Computed values

Within r2SCAN+rVV10, Lu₃Au₃Bi₂Sb₂ (lutetium gold bismuth antimonide) (I2₁3) is found to have a heat of formation of -0.7 eV per atom. Within DFT-PBEsol, intermetallic SrCa₃Ag (Pm3̄m) is found to have a lowest optical phonon frequency at Γ (imaginary shown as negative) of 31.71 1/cm, a λep of 0.129 and an electronic mean free path at T = 300 K of 16.02 nm. C₁₀H₁₂CdN₁₀O₁₂ (P1̄) was studied in r2SCAN+rVV10, where its nearest-neighbour O–H distance equals 0.97 Å, its nearest-neighbour N–H distance equals 1.02 Å, its nearest-neighbour C–H distance equals 1.08 Å, its nearest-neighbour C–O distance equals 1.23 Å, its nearest-neighbour O–N distance equals 1.24 Å and its nearest-neighbour C–N distance equals 1.33 Å. Tm₂Ru₂O₇ (thulium ruthenium oxide) (Fd3̄m) was studied in DFT (r2SCAN) (remark: without LO-TO splitting), where its highest Γ-point phonon frequency equals 719 1/cm. Within DFT (r2SCAN), PtSi₃As₂ (P1) (600 K) is found to have a cubic anharmonic force as a percentage of the harmonic force at classical thermal displacements of 19, a 4ph percentage of the scattering rate of heat-carrying modes of 6 and an off-diagonal contribution to lattice thermal conductivity in percent of 1. TlDySe₂ (thallium dysprosium selenide) (R3̄m) was studied in r2SCAN+rVV10, where its V/N equals 28 A^3/atom. IrF4 (Fdd2) was studied in hybrid DFT (HSE06), where its V/N equals 13 A^3/atom. ZnV₂N₄ (zinc vanadium nitride) (Fd3̄m) was studied in DFT-PBEsol, where its lowest optical phonon frequency at Γ (imaginary shown as negative) equals -366.0 1/cm. Within DFT-PBEsol, YNi₄Si (yttrium nickel silicide) (Cmmm) is found to have a lowest optical phonon frequency at Γ (imaginary shown as negative) of 112.3 1/cm. intermetallic Ta₃V₈Al (R3m) was studied in DFT (r2SCAN), where its interband ε2 averaged over 800–2500 nm equals 49. The (021) surface of Ca2Ag5 (Ibam) was studied in DFT (r2SCAN), where its electron work function equals 3.3 eV. Within r2SCAN+U, Ca2Fe2O5 (Fmmm) is found to have an EFG tensor eigenvalue Vzz for Ca of 1.41 ×10²¹ V/m², a calcium electric field gradient (EFG) asymmetry parameter of 0.61, an absolute value of eQV_zz/h at the calcium nucleus of 1.39 MHz and a highest ν_NQR(Ca) of 0.286 MHz. Within DFT (r2SCAN), intermetallic TaNb₂Mn (I4/mmm) is found to have a bare conduction-electron plasma energy Ep of 6.29 eV, a lowest bare plasma energy over all polarisations of 4.87 eV, a lowest plasmon frequency of 11.09 eV, a plasmonic figure of merit −ε′/ε″ at 633 nm of 0.02, a fraction of incident sunlight absorbed by an opaque specimen of 35 % and a visible light transmittance of a 10 nm film of 16 %. Ge₂STe (R3m) (at a pressure of 4 GPa) was studied in r2SCAN+rVV10 (remark: without LO-TO splitting), where its highest Γ-point phonon frequency equals 229 1/cm. intermetallic Co₁₃Ga₃(111) (Amm2) (Co₇Ga termination above Co₆Ga₂) was studied in DFT (r2SCAN), where its electron work function equals 5.0 eV. Within hybrid DFT (HSE06), NiTeF₆ (R3̄) is found to have a highest Ni on-site moment magnitude within atom-centered spheres of 1.76 μ_B.